WSSe (R3m) by PBE+D3(BJ) → cell volume V (hexagonal axes, 9 atoms) 166.2 Å³
GaPdLa$_2$ (Amm2, No. 38) by r2SCAN meta-GGA → cell volume V (Z = 2) 214.7 Å³, volume per atom 26.84 Å³
alpha-CrSr$_2$O$_4$ by r2SCAN meta-GGA → unit cell volume (Z = 2) 179.9 Å³, volume per atom 12.85 Å³
iron monosilicide (Fm$\bar{3}$m, No. 225) by DFT (PBEsol) (remark: not the ground state) → cell volume V 101.7 Å³, number of formula units Z 4
Hf3Zr3As3P2N (Cm) by r2SCAN meta-GGA → conventional cell volume 430.9 Å³, number of atoms in the cell 24
InGaSb2 (Cc) by PET-MAD-S 1.6+D3(BJ) (machine-learned potential) → unit cell volume 1004 Å³, number of formula units Z 8, volume per atom 31.39 Å³
B2 SiRu by DFT (PBEsol) → conventional cell volume (Z = 1) 24.67 Å³
ε1-tricopper germanide by vdW-DF3-opt1 → volume of the conventional unit cell 98.34 Å³, number of atoms in the cell 8, volume per atom 12.29 Å³
1T-niobium(IV) sulfide (P$\bar{3}$m1, No. 164) by r2SCAN+rVV10 → conventional cell volume 58.40 Å³, number of formula units Z 1
niobium monophosphide (F$\bar{4}$3m, No. 216) by PET-OMAD-S (machine-learned potential) → cell volume 168.9 Å³, number of atoms in the cell 8
MAB phase AlMo$_2$B$_2$ by SOGGA → cell volume V (10 atoms) 108.9 Å³, volume per atom 10.89 Å³
GaAl$_3$O$_6$ (R3, No. 146) by DFT (PBE) → cell volume V (hexagonal axes) 272.1 Å³, number of atoms in the cell 30
Sn$_2$ZnIr$_2$ (Pmmn, No. 59) by DFT (PBEsol) → cell volume (Z = 2) 180.1 Å³, volume per atom 18.01 Å³
Zn$_2$BeMgS$_4$ (P3m1, No. 156) by PBEsol+U → unit cell volume (Z = 1) 148.0 Å³, volume per atom 18.51 Å³
MgAg2 (Cmcm) by DFT (PBEsol) → cell volume (12 atoms) 206.7 Å³
BiPdRh (P4/nmm, No. 129) by HSE06 hybrid DFT → unit cell volume 111.5 Å³, number of formula units Z 2